Within Meep, on r²SCAN, IrMn3La2Si4 (P-4m2) is found to have a 193 nm extinction ratio as a wire-grid polarizer of 22.7 dB and a transmission of the wire grid at 193 nm of 30 %. Within Meep, on r²SCAN+U with the gap of HSE06, CuMoO4-III (P-1) is found to have a 193 nm extinction ratio as a wire-grid polarizer of 27.7 dB and a transmission of the wire grid at 193 nm of 28 %.